Simulation summary

At the r2SCAN level, Sr2Mo2N5 (space group Pmm2) shows a Vzz(Mo) of -12.9 ×10²¹ V/m², a (Vxx − Vyy)/Vzz at the Mo site of 0.72, a magnitude of the Mo quadrupole coupling constant of 6.84 MHz and a position of the highest-frequency peak in the molybdenum NQR spectrum of 1.89 MHz.
According to r2SCAN, La₄Ge₂As (space group I-42d) has a Vzz(La) of -6.12 ×10²¹ V/m², a (Vxx − Vyy)/Vzz at the La site of 0.43, a magnitude of the La quadrupole coupling constant of 30.5 MHz, a position of the highest-frequency peak in the lanthanum NQR spectrum of 6.41 MHz, a Vzz(Ge) of 3.76 ×10²¹ V/m² and a (Vxx − Vyy)/Vzz at the Ge site of 0.26.